Simulation summary

When ordered Mg$_{0.5}$Zn$_{0.5}$Se (P$\bar{4}$m2, no. 115) is calculated with r²SCAN, the average LO phonon energy is 35 meV, the high-frequency relative permittivity used in polaron modelling is 5.22 and the static dielectric constant used in the polaron calculation is 8.1.
We ran r²SCAN on Ag2 Cd3 O14 P4 (P$\bar{1}$, no. 2) and found that its density-of-states mass of conduction electrons is 0.44 m0, its N$_{c}$ at 300 K is 7.4e+18 cm^-3, its energy of the next conduction band above the lowest one is 1.93 eV, its hole effective mass is 5.2 m0, its DOS effective mass m*$_{DOS}$ (holes) is 8.7 m0 and its VB effective density of states at 300 K is 6.5e+20 cm^-3.
We ran G0W0 with the Bethe-Salpeter equation (from r2SCAN) on Ca3 K2 O10 Si3 (P$\bar{1}$, no. 2) (remark: estimated for the indirect exciton, with the direct one at 6.61 eV) and found that its theoretical optical gap E$_{opt}$ from G_0W_0 plus the Bethe-Salpeter equation is 6.45 eV.
We ran r2SCAN on a learned potential's paths on Ga vacancy hopping in Ga3 Pd1 Sr1 (Cmcm, no. 63) (path: the easiest) and found that its activation energy for migration is 0.72 eV.
We ran r²SCAN on Mo8 Ta1 W2 (C2/m, no. 12) and found that its CIE L* is 81, its a* value is 2, its CIELAB b* is -1 and its C*$_{ab}$ is 2.
We ran r²SCAN on a (221)-oriented surface of Cu5 Mn3 (Cmmm, no. 65) and found that its surface energy γ is 1.6 J m⁻².
When Na6 O6 Rb1 Sb1 (R$\bar{3}$m, no. 166) is calculated with HSE06, the theoretical E$_{g}$ (direct) is 3.49 eV, the theoretical band gap including spin-orbit coupling is 3.49 eV and the theoretical min. direct gap (incl. SOC) is 3.49 eV.
When the Cl$_{O}$ defect in clinoenstatite (MgSiO$_{3}$) (P2$_{1}$/c, no. 14) (4e (0.13, 0.02, 0.74)) is calculated with r2SCAN with HSE06 band edges, the ZPL position for hole capture by a center of charge 0 is 5.35 eV, the reorganization energy for hole capture by the q = 0 defect is 2.33 eV, the average vibrational quantum for hole capture by a center of charge 0 is 73 meV, the lower bound to the Huang-Rhys S factor for hole capture at a centre in charge state 0 is 32.2, the classical energy barrier for hole capture by multiphonon emission at charge 0 is 0.98 eV and the peak emission energy E$_{em}$ for hole capture at charge 0 (if radiative) is 3.02 eV.
When Ba1 Mn1 Pr2 S5 (I4/mcm, no. 140) is calculated with r²SCAN, the per-axis rms displacement of Ba atoms from equilibrium at 298 K is 0.115 Å, the per-axis rms displacement of Pr atoms from equilibrium at 298 K is 0.088 Å, the per-axis rms displacement of Mn atoms from equilibrium at 298 K is 0.094 Å and the per-axis rms displacement of S atoms from equilibrium at 298 K is 0.107 Å.
When weberite Mn$_{2}$Sb$_{2}$O$_{7}$ is calculated with r2SCAN+U, the Mn 3d electron count per atom (filled states) is 5.1, the occupied Mn 3d band centre relative to the VBM is -2.96 eV, the Sb 5s electron count per atom (filled states) is 0.6, the occupied Sb 5s band centre relative to the VBM is -9.66 eV, the Sb 5p electron count per atom (filled states) is 1.1 and the occupied Sb 5p band centre relative to the VBM is -6.29 eV.
We ran r²SCAN on Am1 F6 Zr1 (Cmme, no. 67) and found that its separation of the two highest valence bands in the VBM spin channel is 0.00 eV.
We ran GGA-PBEsol on Ca1 P6 Pt1 (C2/m, no. 12) and found that its bulk modulus B$_{0}$ is 50 GPa.